DFT results

| compound | space group | functional | lowest zone-centre optic mode frequency (negative when imaginary) [cm-1] |
|---|---|---|---|
| Au₂Bi₃ | P6₃/mmc | HSE06 | 27.39 |